First-principles data

r²SCAN gives ordered LiI₀.₅Cl₀.₅ [P4/mmm] (remark: doubtful: the cell and its end members may not have kept one structure) an E_mix (ref. LiCl and LiI, both Fm-3m) of 83.97 meV/atom.